Computed values

r2SCAN run on Y2PdPt2 (P4/mbm) finished: volume = 20.8 Å³/atom
r2SCAN run on BaNi2Ga (R-3m) finished: resistivity rise at 300 K = 0.35 % per K, resistivity at 77 K = 4.5 μΩ cm, resistivity of 8nm wire along best of three axes at 300 K = 28 μΩ cm, current weighted mean free path at 300 K = 8.1 nm, Drude lifetime at 300 K = 15 fs, electronic thermal conductivity by Wiedemann Franz at 300 K = 31 W/(m K)
PBEsol run on MgZn5S3Se3 (P3m1) finished: lowest optical phonon at the zone centre (negative if imaginary) = 30.69 cm⁻¹
r2SCAN+rVV10 run on ordered Rb0.5K0.5SbS2 (C2), Sb-121 Moessbauer spectrometry finished: mean isomer shift against InSb = -3.96 mm/s
r2SCAN run on Ti4Zn2In3 (C2/m) finished: states at the Fermi level = 0.41 per eV per atom
HSE06 run on KGaGe (P-6m2) finished: computed band gap = 0.48 eV
r2SCAN run on CrAu3 (Pm-3m) finished: elastic constant (C11) = 163 GPa, elastic constant (C12) = 126 GPa, elastic constant (C44) = 34.2 GPa
Boltzmann equation in r2SCAN+U, with Gd's mass set to 88.9 run on Gd2MoO6 (C2/c), temperature: 300, grain: 20, mass of: Gd, mass: 88.9 finished: mean width of the phonons, as a share of their frequency, at 300 K by the Boltzmann equation in r2SCAN+U, with one element's mass changed = 2.40 %, share of the lattice thermal conductivity that is tunnelling between modes at 300 K by the Boltzmann equation in r2SCAN+U, with one element's mass changed = 21.00 %, share of the heat-carrying phonons' scattering that is by four-phonon collisions at 300 K by the Boltzmann equation in r2SCAN+U, with one element's mass changed = 4.7 %, free path beyond which half of the heat is carried at 300 K by the Boltzmann equation in r2SCAN+U, with one element's mass changed = 20.5 nm
r2SCAN run on PtCuGa4 (P4/mmm) finished: reflectance (450 nm) = 55 %, reflectance (550 nm) = 60 %, reflectance (633 nm) = 71 %, reflectance (650 nm) = 73 %
r2SCAN run on LaCeCuS4 (P2_1/m) finished: states at the Fermi level = 0.34 per eV per atom
r2SCAN run on CePt2Al2 (P4/nmm) finished: volume = 19.0 Å³/atom
r2SCAN run on Ag2Au (Immm) finished: bulk modulus = 119 GPa
HSE06 run on alpha-quartz GeO2 (P3_121), pair made of Ge-site Hf and Ge-site Y (HfGe–YGe) (remark: the host may rearrange around Hf_Ge–Y_Ge(+1); a lower state of Hf_Ge–Y_Ge(+1) may be missing; Y_Ge can rearrange into a lower defect; the host may rearrange around Y_Ge(+1)) finished: binding energy (positive if they attract) (Hf_Ge(0) + Y_Ge(+1) → Hf_Ge–Y_Ge(+1)) = 0.39 eV
HSE06 run on Mg30CdZnO32 (P4/mmm) finished: computed band gap = 5.73 eV
r2SCAN run on Fe3Co2Pt4 (C2/m) finished: states at Fermi level with spin-orbit coupling = 0.47 per eV per atom, cohesive energy with spin-orbit coupling = 5.09 eV/atom
r2SCAN with spin–orbit coupling run on Y2Mo4O15 (P2_1/c), n-type conduction finished: highest power factor over relaxation time (300 K) = 2.9 ×10¹⁰ W/(m K² s), highest power factor over relaxation time (600 K) = 2.7 ×10¹⁰ W/(m K² s)
SevenNet-l3i5 (machine-learned potential) run on Ta8Nb3 (C2/m) finished: shear modulus (Hill average) = 16.88 GPa, Young's modulus (Hill average) = 49.21 GPa, Poisson's ratio (Hill average) = 0.457, longitudinal speed of sound in a polycrystal = 3.882 km/s, transverse speed of sound in a polycrystal = 1.089 km/s, elastic Debye temperature = 140.3 K
PET-OMAD-S (machine-learned potential) run on Cu2ZnGeTe4 (I-42m), +1% biaxial strain in the (110) plane finished: energy relative to the unstrained cell = 1.595 meV/atom, mean in-plane stress, positive in tension = 0.925 GPa
r2SCAN+rVV10 run on Sr5Sn2P6 (Pbam) finished: hole mass (along c) = 0.24 m_e, hole mass (along b) = 2.0 m_e, hole mass (along a) = 7.0 m_e
r2SCAN run on Sn in place of Ga at the interface of Pt(001) on GaAs(001), 1.56×10¹⁴ per cm² (remark: a lone dopant may differ; an idealized interface; this method failed its lab check on Si and Ge) finished: electron barrier = 0.72 eV, hole barrier = 0.24 eV
r2SCAN+U run on Li6FeO4 (P4_2/nmc) finished: computed band gap = 2.30 eV
r2SCAN run on HfVMn4 (R3m) finished: states at the Fermi level = 0.75 per eV per atom
r2SCAN+rVV10 run on BiSnSe (Cm) finished: states at the Fermi level per eV per atom of its element (Bi 6s) = 0.001, states at the Fermi level per eV per atom of its element (Bi 6p) = 0.027, states at the Fermi level per eV per atom of its element (Sn 5s) = 0.003, states at the Fermi level per eV per atom of its element (Sn 5p) = 0.008, states at the Fermi level per eV per atom of its element (Se 4p) = 0.007
r2SCAN run on ZrGe2O6 (C2/c) finished: electron Frohlich coupling = 2.51, electron polaron binding = 189 meV, hole Frohlich coupling = 5.47, mean longitudinal polar phonon = 73 meV